First-principles data

* Pt8NiLaCa2 (#166): DFT (r2SCAN) convex hull distance ΔE_hull 43 meV per atom, E_coh per atom 5.71 eV per atom, density of states at the Fermi energy 0.64 per eV per atom, bare Sommerfeld coefficient 18.0 mJ/(mol K²), calculated density 14.04 g/cm³, formation enthalpy with spin-orbit coupling -0.830 eV per atom
* Y3CSb (#127): DFT (r2SCAN) convex hull distance ΔE_hull 46 meV per atom, E_coh per atom 5.29 eV per atom, density of states at the Fermi energy 0.72 per eV per atom, bare Sommerfeld coefficient 8.55 mJ/(mol K²), calculated density 5.75 g/cm³, formation enthalpy with spin-orbit coupling -0.788 eV per atom
* Cu3Au-type CdPt3: DFT (r2SCAN) convex hull distance ΔE_hull 0.0 meV per atom, E_coh per atom 4.77 eV per atom, density of states at the Fermi energy 0.99 per eV per atom, bare Sommerfeld coefficient 9.32 mJ/(mol K²), calculated density 18.05 g/cm³, formation enthalpy with spin-orbit coupling -0.210 eV per atom
* SrCaSb (#139): DFT (PBEsol) lowest optical-branch frequency at the BZ center (negative for an imaginary mode) 67.09 cm-1, molar heat capacity at constant pressure and 300 K 75.36 J/(mol K), S(298.15 K) 132.30 J/(mol K)
* BaSi7N10 (Pc): DFT (r2SCAN) constant-volume heat capacity at 50 K 27 J/(mol K), constant-volume heat capacity at 100 K 74 J/(mol K), constant-volume heat capacity at 200 K 175 J/(mol K), constant-volume heat capacity at 298 K 252 J/(mol K), constant-volume heat capacity at 600 K 373 J/(mol K), constant-volume heat capacity at 1000 K 418 J/(mol K)
* Ba2GeP2 (#14): r2SCAN+rVV10 vibrational entropy S_vib at T = 50 K 26.5 J/(mol K), vibrational entropy S_vib at T = 100 K 72.5 J/(mol K), vibrational entropy S_vib at T = 200 K 141.0 J/(mol K), vibrational entropy S_vib at T = 298 K 186.5 J/(mol K), vibrational entropy S_vib at T = 600 K 271.0 J/(mol K), vibrational entropy S_vib at T = 1000 K 334.0 J/(mol K)
* AuPtNi (#107): DFT (r2SCAN) convex hull distance ΔE_hull 87 meV per atom, E_coh per atom 4.59 eV per atom, density of states at the Fermi energy 0.77 per eV per atom, bare Sommerfeld coefficient 5.43 mJ/(mol K²), calculated density 17.13 g/cm³, formation enthalpy with spin-orbit coupling -0.003 eV per atom
* Ta4CoCuAl4 (Amm2): PBEsol+DMFT γel 24.61 mJ/(mol K²)
* BaNiCu2 (R3m): DFT (r2SCAN) convex hull distance ΔE_hull 16 meV per atom, E_coh per atom 3.63 eV per atom, density of states at the Fermi energy 0.54 per eV per atom, bare Sommerfeld coefficient 5.12 mJ/(mol K²), calculated density 6.54 g/cm³
* NiSrSi2 (#63): DFT (r2SCAN) convex hull distance ΔE_hull 53 meV per atom, E_coh per atom 4.47 eV per atom, density of states at the Fermi energy 0.45 per eV per atom, bare Sommerfeld coefficient 4.24 mJ/(mol K²), calculated density 4.61 g/cm³
* InPd2Sr6 (#71): DFT (r2SCAN) convex hull distance ΔE_hull 39 meV per atom, E_coh per atom 2.81 eV per atom, density of states at the Fermi energy 0.67 per eV per atom, bare Sommerfeld coefficient 14.22 mJ/(mol K²), calculated density 4.42 g/cm³
* SnCdCu2Se2S2 (#5): DFT (r2SCAN) vibrational entropy S_vib at T = 50 K 46.4 J/(mol K), vibrational entropy S_vib at T = 100 K 116.8 J/(mol K), vibrational entropy S_vib at T = 200 K 224.0 J/(mol K), vibrational entropy S_vib at T = 298 K 296.8 J/(mol K), vibrational entropy S_vib at T = 600 K 432.0 J/(mol K), vibrational entropy S_vib at T = 1000 K 532.8 J/(mol K)
* Y6SiS5 (#12): DFT (r2SCAN) convex hull distance ΔE_hull 0.0 meV per atom, E_coh per atom 5.77 eV per atom, density of states at the Fermi energy 0.35 per eV per atom, bare Sommerfeld coefficient 9.8 mJ/(mol K²), calculated density 4.57 g/cm³
* NiPt2Co3Si3 (#156): PBEsol+DMFT γel 14.130 mJ/(mol K²)
* In8CdY7Te16 (#166), element: Cd: a learned potential, harmonic, at constant volume, without any electrons' part, on a structure that the potential relaxed and DFT didn't constant-volume heat capacity CV at 298 K (MLIP, harmonic approximation) 784 J/(mol K)
* Ag3NiY2 (#25): DFT (r2SCAN) convex hull distance ΔE_hull 112 meV per atom, E_coh per atom 3.80 eV per atom, density of states at the Fermi energy 0.71 per eV per atom, bare Sommerfeld coefficient 10.02 mJ/(mol K²), calculated density 7.41 g/cm³
* Bi2FeCe4 (#139): r2SCAN+rVV10 convex hull distance ΔE_hull 0.0 meV per atom, E_coh per atom 4.58 eV per atom, density of states at the Fermi energy 0.82 per eV per atom, bare Sommerfeld coefficient 13.44 mJ/(mol K²), calculated density 8.43 g/cm³, formation enthalpy with spin-orbit coupling -0.651 eV per atom
* V2TiReS8 (Amm2): PBEsol+DMFT γel 7.00 mJ/(mol K²)
* AgMg5Ba6 (#65): DFT (r2SCAN) convex hull distance ΔE_hull 35 meV per atom, E_coh per atom 2.04 eV per atom, density of states at the Fermi energy 0.81 per eV per atom, bare Sommerfeld coefficient 22.9 mJ/(mol K²), calculated density 3.59 g/cm³
* Fe63Co26P11 glass: DFT (r2SCAN) (remark: a learned potential made the glass) vibrational entropy at 300 K 3.50 k_B per atom, zero-point energy 38.2 meV per atom
* Ca8P5Se (#82): DFT (r2SCAN) convex hull distance ΔE_hull 32 meV per atom, E_coh per atom 4.03 eV per atom, density of states at the Fermi energy 0.48 per eV per atom, bare Sommerfeld coefficient 15.8 mJ/(mol K²), calculated density 2.76 g/cm³
* C7H7CoNO6 (#15): r2SCAN+rVV10 vibrational entropy S_vib at T = 50 K 22 J/(mol K), vibrational entropy S_vib at T = 100 K 70 J/(mol K), vibrational entropy S_vib at T = 200 K 169 J/(mol K), vibrational entropy S_vib at T = 298 K 253 J/(mol K), vibrational entropy S_vib at T = 600 K 469 J/(mol K), vibrational entropy S_vib at T = 1000 K 678 J/(mol K)
* Zn7Pt3 (#12): DFT (r2SCAN) convex hull distance ΔE_hull 39 meV per atom, E_coh per atom 3.18 eV per atom, density of states at the Fermi energy 0.30 per eV per atom, bare Sommerfeld coefficient 7.0 mJ/(mol K²), calculated density 12.29 g/cm³, formation enthalpy with spin-orbit coupling -0.423 eV per atom
* 70TeO2-19WO3-7Na2O-4Nb2O5 glass (mol%): r2SCAN+rVV10 (remark: a learned potential made the glass) vibrational entropy at 300 K 2.79 k_B per atom, zero-point energy 64.8 meV per atom
* AgCaP (#194): DFT (PBEsol) lowest optical-branch frequency at the BZ center (negative for an imaginary mode) 31.59 cm-1, mean linear expansion coefficient α at 300 K 13.85 10⁻⁶/K, CTE perpendicular to c at 300 K 12.96 10⁻⁶/K, c-axis coefficient of thermal expansion (CTE) at 300 K 15.61 10⁻⁶/K, macroscopic Grüneisen parameter at 300 K 1.365, molar heat capacity at constant pressure and 300 K 71.43 J/(mol K)
* La4SiN2 (#63): DFT (r2SCAN) convex hull distance ΔE_hull 58 meV per atom, E_coh per atom 5.37 eV per atom, density of states at the Fermi energy 0.53 per eV per atom, bare Sommerfeld coefficient 8.75 mJ/(mol K²), calculated density 6.29 g/cm³
* kappa-phase Mo4Hf9As: DFT (r2SCAN) convex hull distance ΔE_hull 0.0 meV per atom, E_coh per atom 6.19 eV per atom, density of states at the Fermi energy 0.53 per eV per atom, bare Sommerfeld coefficient 17.4 mJ/(mol K²), calculated density 12.2 g/cm³, formation enthalpy with spin-orbit coupling -0.289 eV per atom
* NiCo6Fe2Sc3 (#166): PBEsol+DMFT γel 111.92 mJ/(mol K²)
* InZn2Pd5Y2 (#127): DFT (r2SCAN) convex hull distance ΔE_hull 49 meV per atom, E_coh per atom 4.16 eV per atom, density of states at the Fermi energy 0.45 per eV per atom, bare Sommerfeld coefficient 10.7 mJ/(mol K²), calculated density 8.95 g/cm³
* YMn8Fe4 (Cm): DFT (r2SCAN) vibrational entropy S_vib at T = 50 K 22 J/(mol K), vibrational entropy S_vib at T = 100 K 108 J/(mol K), vibrational entropy S_vib at T = 200 K 272 J/(mol K), vibrational entropy S_vib at T = 298 K 389 J/(mol K), vibrational entropy S_vib at T = 600 K 607 J/(mol K), vibrational entropy S_vib at T = 1000 K 771 J/(mol K)
* chromium tetraphosphide (CrP4) (#15): DFT (r2SCAN) vibrational entropy S_vib at T = 50 K 2.5 J/(mol K), vibrational entropy S_vib at T = 100 K 16.0 J/(mol K), vibrational entropy S_vib at T = 200 K 56.0 J/(mol K), vibrational entropy S_vib at T = 298 K 93.0 J/(mol K), vibrational entropy S_vib at T = 600 K 170.5 J/(mol K), vibrational entropy S_vib at T = 1000 K 232.0 J/(mol K)
* V2Ti2C3 (#12), (0 0 1) surface, 4.9 Å thin film: PBEsol+DMFT γel 19.215 mJ/(mol K²)